Formula & Space group & System & Functional & Remark & Result & expt. \\
\hline
Ba$_2$SbS$_3$ & Immm & - & r²SCAN+rVV10 & - & states at the Fermi level 0.18 per eV per atom & - \\
Ti$_3$V$_2$WP$_6$O$_{24}$ & R3 & - & HSE06 & - & sizes of the largest moments within atomic spheres (V) 2.35 μB; sizes of the largest moments within atomic spheres (W) 1.39 μB; sizes of the largest moments within atomic spheres (Ti) 0.69 μB & - \\
Zn$_2$Ho & Imma & - & r²SCAN & - & states at the Fermi level 0.51 per eV per atom & - \\
Sn$_4$Ca$_3$ & Immm & - & r²SCAN & - & reflectance (450 nm) 47 %; reflectance (550 nm) 43 %; reflectance (633 nm) 41 %; reflectance (650 nm) 40 % & - \\
Zr$_2$ON$_2$ & P1 & CB electrons & HSE06 + spin-orbit coupling & - & Seebeck coefficient at 900 K (doping 1e+18 per cm³) -578 μV/K; Seebeck coefficient at 900 K (doping 1e+19 per cm³) -380 μV/K; Seebeck coefficient at 900 K (doping 1e+20 per cm³) -192 μV/K; Seebeck coefficient at 900 K (doping 1e+21 per cm³) -48 μV/K & - \\
MoYBa$_2$O$_6$ & P-1 & neutral O vacancy, Wyckoff position 2i (0.24, 0.72, 1.0), O-rich limit & r²SCAN+U & - & change of net moment 2 μB & - \\
SnCa$_3$H$_2$ & Cmcm & - & r²SCAN & - & static dielectric constant 23 & - \\
MoDyO$_4$Cl & C2/m & H at an interstitial site, Δμ at the growth limit of lowest defect ΔH$_f$ & r²SCAN with HSE06 band edges & - & formation energy with Fermi level at valence band top (charge +1) -1.22 eV; formation energy with Fermi level at valence band top (charge 0) 1.48 eV; formation energy with Fermi level at valence band top (charge -1) 4.95 eV & - \\
Pb$_5$Ge$_2$Sn$_3$ & Imm2 & ε$_{biax}$ = +2% in the (010) plane & WC & - & density of states within about 0.2 eV of the Fermi level 0.245 states/eV per atom & - \\
Pr8CoGa3 & P6_3mc & - & r²SCAN & - & states at the Fermi level per eV per atom of its element (Pr 5d) 0.30; states at the Fermi level per eV per atom of its element (Co 3d) 0.16; states at the Fermi level per eV per atom of its element (Ga 4s) 0.010; states at the Fermi level per eV per atom of its element (Ga 4p) 0.16 & - \\
NaBC & P6$_3$/mmc & ε$_{biax}$ = +3% in the (0001) plane & PBEsol & doubtful & mean electronic relative permittivity 9.049; long-wavelength refractive index (mean over directions) 3.008 & - \\
In$_2$AlAs$_2$Bi & Cm & - & r²SCAN & - & density 5.804 g/cm³; mean distance to the nearest neighbour 2.583 Å; lattice constant a 14.47 Å; lattice constant b 4.341 Å; lattice constant c 6.179 Å; β of the conventional cell 114.8 ° & - \\
Bi$_2$SeS$_2$ & Pnma & - & HSE06 & - & theoretical least direct gap 1.46 eV & - \\
Sn$_2$Ge$_2$Te$_7$Se & P1 & - & HISS & doubtful: it relaxed to a cell whose proportions differ from the given one's by over 8% & electron effective mass 0.17 m_e & - \\
Nb$_2$SnO$_6$ & C2/c & mobile holes (h⁺) & r²SCAN + spin-orbit coupling & - & highest power factor over relaxation time (300 K) 7.2 ×10¹⁰ W/(m K² s); highest power factor over relaxation time (600 K) 15 ×10¹⁰ W/(m K² s); highest power factor over relaxation time (900 K) 20 ×10¹⁰ W/(m K² s) & - \\
Y2RhIr & P4/mmm & - & r²SCAN & - & formation energy -0.9 eV/atom & - \\
Ga$_3$AsTeSe$_2$ & Cm & - & r²SCAN+rVV10 & - & shear modulus 28 GPa; Young's modulus 71 GPa & - \\
GaIn$_2$F$_5$ & C2/c & - & r²SCAN+rVV10 & - & theoretical least direct gap 2.67 eV & - \\
Ba$_2$SeTe & R3m & - & GLLB-SC & - & theoretical band gap 3.8 eV & - \\
In$_2$Ca$_6$NF & Fm-3m & - & r²SCAN & - & site moments (In) 0.11 μB & - \\
Pb$_7$Lu$_3$ & Cmmm & - & MACE-MPA-0 (machine-learned potential) & - & bulk modulus 46 GPa & - \\
Zr3InN & R-3c & - & r²SCAN & - & unscreened plasma energy of free electrons 1.86 eV; least unscreened plasma energy over polarisations 1.79 eV; lowest plasmon 16.41 eV; sunlight absorbed by an opaque piece 46 %; daylight through a 10 nm film 21 %; width of hyperbolic range 0.00 eV & - \\
C$_{12}$H$_{12}$CuN$_2$O$_7$S & P-1 & - & r²SCAN+rVV10 & - & energy above hull 204 meV/atom; cohesive energy 4.95 eV/atom; density 1.97 g/cm³ & - \\
2Ha-TaSe$_2$ & - & - & r²SCAN+rVV10 & - & energy above hull 0.0 meV/atom; density 8.43 g/cm³; formation energy with spin-orbit coupling -0.941 eV/atom & density 8.669 g/cm³ (2H) \\